Simulation summary

Task: estimate the r²SCAN+rVV10 result for Al₂O₂(CO₃) [P2₁/c, no. 14].
Answer: unit-cell volume 324.8 Å³ and number of atoms in the cell 32

Q: What does HSE give for IrRh₂Pt [I-4m2, no. 119]?
A: The unit-cell volume (8 atoms) is 111.8 Å³ and the volume per atom is 13.98 Å³.

Task: estimate the r²SCAN result for Hf₃₆RhSn₁₈P₁₇ [P-3m1, no. 164].
Answer: unit-cell volume (Z = 1) 1483 Å³ and volume per atom 20.60 Å³

Task: estimate the r²SCAN+D4 result for (PI₃)(NH₃) [Cm, no. 8].
Answer: unit-cell volume 399.0 Å³ and number of formula units Z 2

Q: What does GGA-PBE give for Rb₃Bi₂ [C2/c, no. 15]?
A: The unit-cell volume (20 atoms) is 961.6 Å³.

Q: What does PET-MAD-S 1.6 (machine-learned potential) give for zincblende HgSe [F-43m, no. 216]?
A: The unit-cell volume is 238.4 Å³, the number of formula units Z is 4 and the volume per atom is 29.80 Å³.

Task: estimate the r²SCAN+rVV10 result for Gd₂SnO₅ [P2₁/c, no. 14].
Answer: unit-cell volume 406.1 Å³ and number of formula units Z 4

Q: What does revPBE give for Cr2(SO4)3 [R-3]?
A: The unit-cell volume (hexagonal axes, Z = 6) is 1354 Å³.

Task: estimate the GGA-PBE result for BaNi₄Sb₆ [C2/c, no. 15].
Answer: unit-cell volume (44 atoms) 989.1 Å³ and volume per atom 22.48 Å³

Task: estimate the r²SCAN result for LaOH [R-3m, no. 166].
Answer: unit-cell volume (hexagonal axes, Z = 6) 283.1 Å³

Q: What does PET-OMat-S (machine-learned potential) give for ZnCd₃STe₃ [R3m, no. 160]?
A: The unit-cell volume (hexagonal axes) is 766.8 Å³ and the number of formula units Z is 3.

Task: estimate the WC result for In₃GaTe₂Se₂ [F222, no. 22].
Answer: unit-cell volume (32 atoms) 876.6 Å³ and volume per atom 27.39 Å³